{"compound": "Ta(110) on Y2O3(110) (bixbyite structure)", "method": "r2SCAN+rVV10", "interface distance d_int [Å]": 2.26}
{"compound": "monoclinic BaSr2MgCl8", "space_group": "P2/m, #10", "method": "r2SCAN+rVV10", "absolute value of eQV_zz/h at the strontium nucleus [MHz]": 21.2, "highest zero-field quadrupole resonance frequency of the Sr nuclei [MHz]": 3.53, "V_zz at the Mg nucleus [×10²¹ V/m²]": 0.38, "electric field gradient asymmetry η at the magnesium nucleus": 0.14, "absolute value of eQV_zz/h at the magnesium nucleus [MHz]": 1.84, "highest zero-field quadrupole resonance frequency of the Mg nuclei [MHz]": 0.549}
{"compound": "orthorhombic RbCdCl3", "space_group": "Pnma, #62", "system": "V_Cl, 4c lattice site at (0.33, 0.25, 0.5) in reduced coordinates", "method": "HSE06 hybrid DFT", "(+1/−1) transition level above the valence band [eV]": 3.79, "(+1/−1) transition level below the conduction band [eV]": 1.33}
{"compound": "tetragonal Sr3Sc2Li2O5Se2", "space_group": "I4/mmm, #139", "method": "r2SCAN+D3(BJ)", "remark": "without LO-TO splitting", "top zone-centre optical mode [1/cm]": 768}